Q: What does vdW-DF2 give for monoclinic KSnFBr₂ in P2₁/m?
A: The electron effective mass is 0.55 electron masses.

Q: What does r2SCAN+SOC give for orthorhombic MgCd₂SSe₂ in Cmc2₁?
A: The electron effective mass is 0.17 electron masses.

Q: What does r²SCAN give for orthorhombic KTlSeO₄ in Cmcm?
A: The electron effective mass is 1.10 electron masses.

Q: What does r2SCAN+rVV10 give for monoclinic (NH₄)₄P₂O₇ in C2/c?
A: The electron effective mass is 0.53 electron masses.

Task: estimate the GLLB-SC result for trigonal Ba₂AlGaSn₂H₂ in P3m1 (uniaxial strain ∥ [0001]: +1.5%).
Answer: electron effective mass 0.06 electron masses

Task: estimate the r²SCAN result for rhombohedral Rb₃PbIn₃O₈ in R3̄m.
Answer: electron effective mass 0.39 electron masses

Task: estimate the r²SCAN result for NiAs-type MnSe in P63/mmc.
Answer: electron effective mass 0.90 electron masses

Q: What does PBEsol+D3(BJ) give for Pb3Be3S2Se4 in Cm?
A: The electron effective mass is 0.59 electron masses.

Q: What does r²SCAN give for trigonal BaY₆Si₃B₆O₂₄F₂ in P3m1?
A: The electron effective mass is 1.10 electron masses.

Task: estimate the r²SCAN result for Ca2Mg2As3 in C2/m.
Answer: electron effective mass 0.55 electron masses

Q: What does r2SCAN+rVV10 give for monoclinic ZnHSe in C2/m?
A: The electron effective mass is 0.24 electron masses.

Task: estimate the r²SCAN result for Zr2NiRuSb2 in I-42d.
Answer: electron effective mass 0.79 electron masses

Task: estimate the HSE06 with spin-orbit coupling where it matters, over all directions result for tetragonal PbAl₂S₄ in I422.
Answer: electron effective mass 0.31 electron masses

Task: estimate the r²SCAN result for KNaTl2O2 in Cm.
Answer: electron effective mass 0.43 electron masses

Q: What does r2SCAN+rVV10 give for monoclinic TlPbFCl₂ in P2₁/m?
A: The electron effective mass is 0.57 electron masses.

Task: estimate the GGA-PBEsol result for cubic Mg₆TiO₈ in Fm3̄m (remark: doubtful).
Answer: electron effective mass 2.74 electron masses

Q: What does DFT-LDA give for rhombohedral CaGeSe₂O₈ in R3̄m?
A: The electron effective mass is 0.43 electron masses.

Task: estimate the GGA-PBEsol result for orthorhombic BaCu₂Se₂ in Pnma (under biaxial strain of +3% in the (001) plane).
Answer: electron effective mass 0.12 electron masses

Q: What does r2SCAN+U give for BaFe2(P2O7)2 in C2/c?
A: The electron effective mass is 8.20 electron masses.

Task: estimate the r2SCAN+U result for monoclinic Pb₂MnAlO₂(BO₃)₂ in P2₁/c.
Answer: electron effective mass 1.60 electron masses

Q: What does rev-vdW-DF2 give for orthorhombic SnPSe in Pnna (under biaxial strain of -2% in the (001) plane)?
A: The electron effective mass is 0.50 electron masses.

Q: What does r2SCAN+U give for triclinic V₆O₇F₅ in P1?
A: The electron effective mass is 5.00 electron masses.

Q: What does r²SCAN give for monoclinic RbPS₂ in Cc (remark: doubtful)?
A: The electron effective mass is 1.68 electron masses.

Task: estimate the GGA-PBEsol result for BaCa3Se4 in I4/mmm.
Answer: electron effective mass 0.40 electron masses